Calculations on tetragonal Nb6WRh (space group I4/mmm) with r2SCAN yield a Nb–Rh nearest-neighbor distance of 2.80 angstrom, a Nb–W nearest-neighbor distance of 2.80 angstrom and a nearest-neighbour Nb–Nb distance of 2.81 angstrom.
Calculations on orthorhombic SrCa2IrO5 (space group Immm) with r2SCAN yield an Ir–O nearest-neighbor distance of 1.87 angstrom, a Ca–O nearest-neighbor distance of 2.27 angstrom and a Sr–O nearest-neighbor distance of 2.82 angstrom.
With r2SCAN+rVV10, we obtain for Fr2LiAmBr6 (space group Fm-3m) a Li–Br nearest-neighbor distance of 2.72 angstrom, an Am–Br nearest-neighbor distance of 2.84 angstrom and a Fr–Br nearest-neighbor distance of 3.93 angstrom.
With r2SCAN, we obtain for cubic Pd6Ag2B (space group Fm-3m) a Pd–B nearest-neighbor distance of 2.07 angstrom and a Pd–Ag nearest-neighbor distance of 2.86 angstrom.
Calculations on RbLiZnPo2 (space group I-4m2) with r2SCAN+rVV10 yield a Li–Po nearest-neighbor distance of 2.81 angstrom, a Zn–Po nearest-neighbor distance of 2.81 angstrom and a Rb–Po nearest-neighbor distance of 3.85 angstrom.
Calculations on hexagonal Ru12Zn2P7 (space group P-6) with r2SCAN yield a Ru–P nearest-neighbor distance of 2.20 angstrom and a Ru–Zn nearest-neighbor distance of 2.77 angstrom.
With r2SCAN, we obtain for orthorhombic EuAuIn (space group Pnma) an Au–In nearest-neighbor distance of 2.83 angstrom and a Eu–Au nearest-neighbor distance of 3.17 angstrom.
With r2SCAN+rVV10, we obtain for triclinic Rb2SiTe3 (space group P-1) a Si–Te nearest-neighbor distance of 2.46 angstrom and a Rb–Te nearest-neighbor distance of 3.61 angstrom.
With r2SCAN, we obtain for tetragonal LaAu2Sn2 (space group P4/nmm) an Au–Sn nearest-neighbor distance of 2.64 angstrom and a La–Sn nearest-neighbor distance of 3.51 angstrom.
With r2SCAN+U, we obtain for monoclinic MnP4O12 (space group C2/c) a P–O nearest-neighbor distance of 1.44 angstrom and a Mn–O nearest-neighbor distance of 1.88 angstrom.
Calculations on Ca3MnNi8 (space group R3m) with r2SCAN yield a nearest-neighbour Ni–Ni distance of 2.41 angstrom, a Ca–Ni nearest-neighbor distance of 2.80 angstrom and a Mn–Ni nearest-neighbor distance of 2.80 angstrom.
Calculations on Cr3Co3B8 (space group Pmm2) with r2SCAN yield a nearest-neighbour B–B distance of 1.72 angstrom, a Co–B nearest-neighbor distance of 2.01 angstrom and a Cr–B nearest-neighbor distance of 2.08 angstrom.
With r2SCAN, we obtain for TaNbPd2 (space group Pmmm) a nearest-neighbour Pd–Pd distance of 2.78 angstrom, a nearest-neighbour Nb–Nb distance of 2.80 angstrom and a nearest-neighbour Ta–Ta distance of 2.80 angstrom.
With r2SCAN, we obtain for triclinic K2Ni2USe4 (space group P-1) a Ni–Se nearest-neighbor distance of 2.43 angstrom, a U–Se nearest-neighbor distance of 2.83 angstrom and a K–Se nearest-neighbor distance of 3.25 angstrom.
Calculations on monoclinic Ca(NH2)2 (space group P21/c) with r2SCAN yield a N–H nearest-neighbor distance of 1.02 angstrom and a Ca–N nearest-neighbor distance of 2.45 angstrom.
With r2SCAN, we obtain for tetragonal La2RhPd3P4 (space group P-4m2) a Pd–P nearest-neighbor distance of 2.42 angstrom, a Rh–P nearest-neighbor distance of 2.48 angstrom and a La–P nearest-neighbor distance of 3.19 angstrom.
With r2SCAN, we obtain for NaAgCl3 (space group R-3c) an Ag–Cl nearest-neighbor distance of 2.55 angstrom and a Na–Cl nearest-neighbor distance of 2.77 angstrom.
With r2SCAN, we obtain for Sc3ZrC2Se2 (space group P3m1) a Sc–C nearest-neighbor distance of 2.33 angstrom, a Zr–C nearest-neighbor distance of 2.33 angstrom, a Sc–Se nearest-neighbor distance of 2.73 angstrom and a Zr–Se nearest-neighbor distance of 2.77 angstrom.
With r2SCAN, we obtain for Rb2NaPuO4 (space group P2/m) a Pu–O nearest-neighbor distance of 1.97 angstrom, a Na–O nearest-neighbor distance of 2.42 angstrom and a Rb–O nearest-neighbor distance of 2.77 angstrom.
With r2SCAN+rVV10, we obtain for tetragonal CsRbH2 (space group P4/mmm) a Cs–H nearest-neighbor distance of 3.07 angstrom and a Rb–H nearest-neighbor distance of 3.07 angstrom.
With r2SCAN, we obtain for orthorhombic KGaF4 (space group Pnma) a Ga–F nearest-neighbor distance of 1.83 angstrom and a K–F nearest-neighbor distance of 2.62 angstrom.
With r2SCAN, we obtain for orthorhombic Ca6Au5Ga (space group Immm) a Ca–Au nearest-neighbor distance of 3.09 angstrom and a Ca–Ga nearest-neighbor distance of 3.13 angstrom.
With r2SCAN, we obtain for monoclinic RbGa2P5O16 (space group Pc) a P–O nearest-neighbor distance of 1.48 angstrom, a Ga–O nearest-neighbor distance of 1.89 angstrom and a Rb–O nearest-neighbor distance of 3.04 angstrom.
With r2SCAN, we obtain for cubic MgPtCuZn (space group F-43m) a Mg–Cu nearest-neighbor distance of 2.65 angstrom, a Mg–Pt nearest-neighbor distance of 2.65 angstrom and a Pt–Zn nearest-neighbor distance of 2.65 angstrom.